{"formula": "film of SiO2(001) [P41212] on rhombohedral BaSnF6(10-10)", "xc": "r2SCAN+rVV10 with HSE06 band edges", "valence offset (film less substrate) [eV]": 1.39, "conduction offset (film less substrate) [eV]": 1.19}